Computed values

At the r2SCAN+U level, trigonal LiV2F6 (space group #149) shows a cell volume per atom of 11.0 A^3/atom.

At the r2SCAN+U level, monoclinic K12Fe24O41 (space group #8) shows a volumetric mass density of 4.20 g/cm^3 and an energy relative to competing phases of 50 meV per atom.

According to PET-OMat-S (machine-learned potential), monoclinic PtNiGeSi (space group #6) (+2% equibiaxial strain in (010)) has a strain energy per atom of 5.043 meV per atom and a ⟨σ_∥⟩ (tension positive) of 2.625 GPa.

At the GFN1-xTB (tight binding) level, trigonal InGa2As3 (space group #156) (-0.8% equibiaxial strain in (10-10)) shows a strain energy per atom of 0.991 meV per atom and a ⟨σ_∥⟩ (tension positive) of -0.812 GPa.

At the r²SCAN level, rhombohedral Er5C2N2 (space group #166) (remark: 4f moments left out) shows a net spin moment of 0.00 μB per atom.

At the GGA-PBE level, LaNiBi (space group P63/mmc) shows a volumetric mass density of 8.90 g/cm^3, an energy relative to competing phases of 88 meV per atom, an E_coh per atom of 4.46 eV/atom and a Fermi-level density of states of 0.33 per eV per atom.

According to MACE-MPA-0+D3(BJ) (machine-learned potential), a sheet of Sc2Te3 (space group R-3m) (2 layers) has an energy of cleavage of 0.40 J/m².

At the PET-OMAD-S (machine-learned potential) level, cubic RhPt3 (space group #221) shows a transverse sound velocity v_t of the polycrystalline aggregate of 2.086 km/s and a Debye characteristic temperature from elastic data of 285.9 K.

According to GGA-PBE, orthorhombic CsCaBr2Cl (space group #62) has a volumetric mass density of 3.36 g/cm^3, an energy relative to competing phases of 15 meV per atom and an E_coh per atom of 3.46 eV/atom.

At the r2SCAN+D3 level, monoclinic BiNbO4 (space group #9) shows a net spin moment of 0.00 μB per atom.

At the r2SCAN+rVV10 level, rhombohedral Cu3TaTeSe3 (space group #160) shows a volumetric mass density of 6.63 g/cm^3, an energy relative to competing phases of -1 meV per atom and an E_coh per atom of 4.42 eV/atom.

At the HSEsol level, monoclinic BaCu2ThTe4 (space group #8) shows a calculated direct gap E_g^dir of 1.29 eV, a volumetric mass density of 6.64 g/cm^3 and an energy relative to competing phases of 8 meV per atom.

At the HSE06, on the structure from r2SCAN, of the electrons alone, at long wavelengths level, tetragonal Na2Zn(N3)4 (space group #121) shows a birefringence Δn calculated with HSE06 of 0.434 and a HSE06 refractive index of 1.590.

According to r²SCAN, monoclinic Ga2O3 (space group #9) has a maximum electromechanical coupling coefficient k_t² of 6.1 %, a d_33,max of 11.0 pC/N, a maximum longitudinal piezoelectric stress coefficient of 0.92 C/m2, a max. clamped-film piezoelectric constant e31,f of 0.60 C/m2, a maximum longitudinal piezoelectric voltage coefficient of 109.6 mV m/N and a maximum piezoelectric energy-harvesting FOM (e31,f)²/(ε_0ε_r) of 5.8 GPa.

According to r²SCAN, orthorhombic Pt3Ga2Al3Si (space group #44) has an optical transmission window width above the lowest-energy plasmon of 0.00 eV, a bandwidth of hyperbolic dispersion of 0.00 eV, a CIELAB chroma C*_ab of 43, a CIE L* of 91, an a* value of -9 and a CIE 1976 colour parameter b* of 42.

At the PET-OMat-S (machine-learned potential) level, rhombohedral TaNbMoC2 (space group #160) shows a lowest zone-center optical phonon frequency (negative if imaginary) of 93.59 cm-1.